Within r²SCAN, Cs2Hg2S3 [Amm2] is found to have a cell volume per atom of 40.0 Å³/atom.

Within r2SCAN+U, O4Rb2U [I4/mmm] is found to have a cell volume per atom of 19.0 Å³/atom.

Within r2SCAN+rVV10, C19H11Cl2F3N4O [Cc] is found to have a cell volume per atom of 11.3 Å³/atom.

Ag6BiIn [P-6m2] was studied in r²SCAN, where its cell volume per atom equals 19.5 Å³/atom.